Calculated properties

compound; symmetry; theory; enthalpy of mixing ΔH_mix from the C2/m end members Ba₃In₂As₄ and Ba₃In₂P₄ [meV atom⁻¹]
As₃Ba₃In₂P; Cm, #8; HSE; 12.68